compound  symmetry  case  functional  result
Pd4NiAl5  P4/mmm  Ge substituting for Al (site 1 of 3), 1/20 substitution  r²SCAN  a-axis lattice constant 3.008 Å; unit-cell edge length c 15.22 Å; mean dopant-site bond length (CN = 8) 2.658 Å; volume change per atom 0.348 %
Rb2Ce2PaSe6  C2/m  -  r²SCAN+rVV10  electron effective mass for density of states calculations 17 m_e; conduction band effective density of states N_c at 300 K 1.7e+21 cm⁻³; energy offset of the next same-spin conduction band 0.00 eV; spin splitting between the conduction band edges 0.14 eV; hole density-of-states effective mass 14 m_e; effective DOS N_v (T = 300 K) 1.3e+21 cm⁻³